- Sn2Te3 (Pnma, No. 62): r2SCAN+rVV10 energy above the hull (EAH) 42 meV atom⁻¹, cohesive energy per atom 3.08 eV atom⁻¹, total DOS at the Fermi energy 0.10 per eV per atom, γ_band 1.20 mJ/(mol K²), mass per unit volume 6.15 g/cm^3, formation energy with SOC -0.187 eV atom⁻¹
- TbCr4Al8 (I4/mmm): r²SCAN CV at 50 K 40 J/(mol K), CV at 100 K 144 J/(mol K), CV at 200 K 254 J/(mol K), CV at 298 K 289 J/(mol K), CV at 600 K 315 J/(mol K), CV at 1000 K 321 J/(mol K)
- FeCo2 (P4/mmm, No. 123): r²SCAN energy above the hull (EAH) 11 meV atom⁻¹, cohesive energy per atom 4.84 eV atom⁻¹, total DOS at the Fermi energy 0.72 per eV per atom, γ_band 5.07 mJ/(mol K²), mass per unit volume 8.54 g/cm^3
- Na3NpO4(OH)2·2H2O (P2_1/c, No. 14): r²SCAN CV at 50 K 59 J/(mol K), CV at 100 K 139 J/(mol K), CV at 200 K 227 J/(mol K), CV at 298 K 277 J/(mol K), CV at 600 K 349 J/(mol K), CV at 1000 K 387 J/(mol K)
- Pt5NiZn4 (P4/mmm, No. 123): PBEsol+DMFT Sommerfeld constant 18.71 mJ/(mol K²)
- Ba2SrTeO6 (R-3, No. 148): r²SCAN entropy of lattice vibrations at 50 K 31 J/(mol K), entropy of lattice vibrations at 100 K 89 J/(mol K), entropy of lattice vibrations at 200 K 187 J/(mol K), entropy of lattice vibrations at 298 K 262 J/(mol K), entropy of lattice vibrations at 600 K 417 J/(mol K), entropy of lattice vibrations at 1000 K 539 J/(mol K)
- RbLuS2 (R-3m, No. 166): r2SCAN+rVV10 entropy of lattice vibrations at 50 K 18.4 J/(mol K), entropy of lattice vibrations at 100 K 51.6 J/(mol K), entropy of lattice vibrations at 200 K 105.2 J/(mol K), entropy of lattice vibrations at 298 K 141.6 J/(mol K), entropy of lattice vibrations at 600 K 208.8 J/(mol K), entropy of lattice vibrations at 1000 K 259.2 J/(mol K)
- SrZn4Ga2 (Cmmm, No. 65): r²SCAN energy above the hull (EAH) 68 meV atom⁻¹, cohesive energy per atom 2.18 eV atom⁻¹, total DOS at the Fermi energy 0.27 per eV per atom, γ_band 4.55 mJ/(mol K²), mass per unit volume 6.31 g/cm^3
- CeNiAsH2 (P63/mmc): r²SCAN energy above the hull (EAH) 0.0 meV atom⁻¹, cohesive energy per atom 4.06 eV atom⁻¹, total DOS at the Fermi energy 0.34 per eV per atom, γ_band 3.95 mJ/(mol K²), mass per unit volume 7.28 g/cm^3
- Pd3Pt5 (R-3m, No. 166): r²SCAN energy above the hull (EAH) 0.0 meV atom⁻¹, cohesive energy per atom 5.12 eV atom⁻¹, total DOS at the Fermi energy 1.93 per eV per atom, γ_band 36.48 mJ/(mol K²), mass per unit volume 17.78 g/cm^3, formation energy with SOC -0.040 eV atom⁻¹
- amorphous Ge27Sb25S24Se24: r2SCAN+rVV10 (remark: a learned potential made the glass) vibrational contribution to the entropy at 300 K 4.68 k_B per atom, zero-point energy per atom 29.1 meV atom⁻¹
- VSn2S3Te2Se (Cm, No. 8), lattice fixed to that of TaSn2S3Te2Se: PBEsol+DMFT Sommerfeld constant 50.202 mJ/(mol K²)
- Co10NiPtAl4 (Imm2): PBEsol+DMFT Sommerfeld constant 122.05 mJ/(mol K²)
- Co3Pt2Cu3 (P4mm, No. 99), double counting: fixed, bands: r2scan, kelvin: 600: r2SCAN+DMFT at 600 K with a fixed double counting relative DMFT spectral weight of the magnetic ions at the poorer gap edge (taken as 0 for no gap or a gap set by a wide band) 0.00 %, electronic heat capacity coefficient by DMFT 75.2 mJ/(mol K²)
- Y2ZnIn3 (Pmm2): r²SCAN energy above the hull (EAH) 46 meV atom⁻¹, cohesive energy per atom 3.36 eV atom⁻¹, total DOS at the Fermi energy 0.45 per eV per atom, γ_band 6.42 mJ/(mol K²), mass per unit volume 6.81 g/cm^3
- MgMnSnO4 (Imma): r2SCAN+U CV at 50 K 14.7 J/(mol K), CV at 100 K 48.3 J/(mol K), CV at 200 K 105.7 J/(mol K), CV at 298 K 135.1 J/(mol K), CV at 600 K 163.1 J/(mol K), CV at 1000 K 170.1 J/(mol K)